DFT results

DFT (LDA) gives δ-TaN [Fm$\bar{3}$m, No. 225] a cell volume (Z = 4) of 81.89 Å³.
DFT-r2SCAN predicts that orthorhombic YMgPt$_{4}$Si$_{2}$ [Amm2, No. 38] has a cell volume (Z = 2) of 264.5 Å³ and a volume per atom of 16.53 Å³.
HSEsol predicts that GdBi7In8S24 [Cm] has a cell volume (80 atoms) of 1983 Å³.
PET-OMAD-S (machine-learned potential) predicts that monoclinic ordered KTe$_{0.5}$S$_{1.5}$ [Cc, No. 9] has a cell volume (24 atoms) of 716.6 Å³.
DFT-HSE06 gives monoclinic CsAlTe$_{2}$ [C2/c, No. 15] a cell volume of 685.6 Å³ and a number of atoms in the cell of 16.
DFT-PBE predicts that tetragonal Cs$_{2}$PdBr$_{4}$ [P4/mmm, No. 123] has a cell volume (Z = 1) of 320.4 Å³.
DFT-r2SCAN gives ZrSnO4 [P212121] a cell volume (Z = 4) of 267.4 Å³.
rVV10 gives C2N2H5Cl [Cmc21] a cell volume of 432.2 Å³ and a number of formula units Z of 4.